Q: What does r²SCAN+rVV10 with HSE06 band edges give for I-42d AgInS2(101) on Fm-3m RbH(110)?
A: The valence offset (film less substrate) is -0.39 eV and the conduction offset (film less substrate) is -2.84 eV.

Task: estimate the r²SCAN+rVV10 with HSE06 band edges result for orthorhombic Ta3N5(110) on an antiperovskite Sr3BiN(100) substrate.
Answer: valence offset (film less substrate) -1.98 eV and conduction offset (film less substrate) -0.472 eV

Q: What does r²SCAN+rVV10 with HSE06 band edges give for monoclinic GeS2(001) on a cubic Si(111) substrate?
A: The valence offset (film less substrate) is -0.760 eV and the conduction offset (film less substrate) is 1.58 eV.

Task: estimate the r²SCAN+rVV10 with HSE06 band edges result for Pnma SrSnO3(001) on P-4m2 InGaSb2(100) [zincblende (110)].
Answer: valence offset (film less substrate) -3.59 eV and conduction offset (film less substrate) -0.13 eV

Q: What does r²SCAN+rVV10 with HSE06 band edges give for fluorite CaF2(110) on a SiC(110) (F-43m) substrate?
A: The valence offset (film less substrate) is -5.23 eV and the conduction offset (film less substrate) is 2.04 eV.

Task: estimate the r²SCAN+rVV10 with HSE06 band edges result for hexagonal MoSe2(0001) on a zircon-type ZrSiO4(100) substrate.
Answer: valence offset (film less substrate) 3.29 eV and conduction offset (film less substrate) -1.80 eV

Task: estimate the r²SCAN+rVV10 with HSE06 band edges result for cubic LaAlO3(110) on a SiC(110) (F-43m) substrate.
Answer: valence offset (film less substrate) -2.81 eV and conduction offset (film less substrate) -0.16 eV

Q: What does r²SCAN+rVV10 with HSE06 band edges give for scheelite CaWO4(101) on a hexagonal BN(0001) substrate?
A: The valence offset (film less substrate) is -0.267 eV and the conduction offset (film less substrate) is -0.203 eV.

Q: What does r²SCAN+rVV10 with HSE06 band edges give for orthorhombic PbZrO3(001) on an orthorhombic Sr2In2O5(100) substrate?
A: The valence offset (film less substrate) is -2.57 eV and the conduction offset (film less substrate) is -1.34 eV.

Task: estimate the r²SCAN+rVV10 with HSE06 band edges result for cubic CeO2(111) on an orthorhombic La3TaO7(110) substrate.
Answer: valence offset (film less substrate) -0.823 eV and conduction offset (film less substrate) -2.27 eV

Task: estimate the r²SCAN+rVV10 with dielectric-dependent hybrid r²SCAN band edges result for tetragonal CuGaSe2(101) on a chalcopyrite MgGeP2(101) substrate, coincidence cell 2 (remark: this method missed its lab check).
Answer: valence offset (film less substrate) 0.09 eV and conduction offset (film less substrate) -0.86 eV

Q: What does r²SCAN+rVV10 with HSE06 band edges give for cubic CaO(100) on a triclinic HfZrO4(110) [baddeleyite (110)] substrate, coincidence cell 4?
A: The valence offset (film less substrate) is 0.472 eV and the conduction offset (film less substrate) is 0.415 eV.

Q: What does r²SCAN+rVV10 with HSE06 band edges give for Cmc21 Si2N2O(110) on Pnnm FeAs2(010)?
A: The valence offset (film less substrate) is -1.87 eV and the conduction offset (film less substrate) is 3.46 eV.

Q: What does hybrid DFT (HSE06) give for cubic GaP(110) on a cubic ZnSe(110) substrate?
A: The valence offset (film less substrate) is 0.39 eV.

Q: What does r²SCAN+rVV10 with HSE06 band edges give for cubic RbCl(110) on a tetragonal Ba2PbO4(110) substrate, coincidence cell 2?
A: The valence offset (film less substrate) is -1.28 eV and the conduction offset (film less substrate) is 2.60 eV.

Q: What does r²SCAN+rVV10 with HSE06 band edges give for cubic GaAs(110) on a tetragonal CdSiAs2(110) substrate?
A: The valence offset (film less substrate) is 0.219 eV and the conduction offset (film less substrate) is 0.0713 eV.

Q: What does r²SCAN+rVV10 with HSE06 band edges give for h-YInO3(10-10) on a cubic SrSe(100) substrate?
A: The valence offset (film less substrate) is -1.65 eV and the conduction offset (film less substrate) is -1.02 eV.

Q: What does r²SCAN+rVV10 with HSE06 band edges give for triclinic Bi4O7(100) on a trigonal MgBr2(0001) substrate, coincidence cell 2?
A: The valence offset (film less substrate) is 1.25 eV and the conduction offset (film less substrate) is -2.12 eV.

Q: What does r²SCAN+rVV10 with HSE06 band edges give for cubic Ar(111) on a monoclinic V2O5(001) substrate?
A: The valence offset (film less substrate) is -1.17 eV and the conduction offset (film less substrate) is 6.41 eV.

Task: estimate the r²SCAN+rVV10 with HSE06 band edges result for cubic ZnSe(110) on an ilmenite-type CaSnO3(10-14) substrate.
Answer: valence offset (film less substrate) 2.19 eV and conduction offset (film less substrate) -0.274 eV

Q: What does r²SCAN+rVV10 with HSE06 band edges give for monoclinic Ag2SiS3(001) on a tetragonal Ba2SnO4(001) substrate?
A: The valence offset (film less substrate) is 0.24 eV and the conduction offset (film less substrate) is -1.67 eV.

Q: What does r²SCAN+rVV10 with HSE06 band edges give for Pmc21 AlGaN2(110) [wurtzite (10-10)] on Fd-3m C(100)?
A: The valence offset (film less substrate) is -1.55 eV and the conduction offset (film less substrate) is -2.46 eV.

Q: What does r²SCAN+rVV10 with HSE06 band edges give for cubic ScPtSb(100) on an orthorhombic PbCl2(100) substrate?
A: The valence offset (film less substrate) is 3.48 eV.

Q: What does r²SCAN+rVV10 with HSE06 band edges give for rhombohedral Sb2Te3(0001) on a rhombohedral Bi2Te3(0001) substrate?
A: The valence offset (film less substrate) is 0.513 eV and the conduction offset (film less substrate) is 0.463 eV.

Task: estimate the r²SCAN+rVV10 with HSE06 band edges result for tetragonal CuGaTe2(110) on a cubic CdSe(110) substrate.
Answer: valence offset (film less substrate) 1.07 eV

Task: estimate the r²SCAN+rVV10 with HSE06 band edges result for orthorhombic GeAsSe(001) on a cubic CdTe(110) substrate.
Answer: valence offset (film less substrate) -0.50 eV and conduction offset (film less substrate) 0.49 eV

Q: What does r²SCAN+rVV10 with HSE06 band edges give for Fm-3m BaO(100) on I-42d AgGaTe2(103)?
A: The valence offset (film less substrate) is -0.65 eV and the conduction offset (film less substrate) is 1.52 eV.

Task: estimate the r²SCAN+rVV10 with HSE06 band edges result for orthorhombic Rb2S5(001) on a tetragonal SnO2(100) substrate, coincidence cell 2.
Answer: valence offset (film less substrate) 2.47 eV and conduction offset (film less substrate) 2.37 eV

Q: What does r²SCAN+rVV10 with HSE06 band edges give for cubic CuBr(110) on a spinel ZnCr2O4(110) substrate, coincidence cell 2?
A: The valence offset (film less substrate) is 1.33 eV and the conduction offset (film less substrate) is -0.735 eV.

Q: What does r²SCAN+rVV10 with HSE06 band edges give for cubic ScPtSb(110) on a perovskite YScO3(100) substrate?
A: The valence offset (film less substrate) is 4.09 eV and the conduction offset (film less substrate) is -1.44 eV.

Q: What does r²SCAN+rVV10 give for tetragonal ZnGeP2(101) on a tetragonal CuInS2(101) substrate, coincidence cell 2 (remark: this method missed its lab check)?
A: The valence offset (film less substrate) is 0.00 eV and the conduction offset (film less substrate) is 1.05 eV.

Q: What does r²SCAN+rVV10 with HSE06 band edges give for monoclinic SrGeO3(10-1) on a monoclinic NdCuS2(001) substrate (remark: 4f levels left out)?
A: The valence offset (film less substrate) is -3.12 eV and the conduction offset (film less substrate) is 0.08 eV.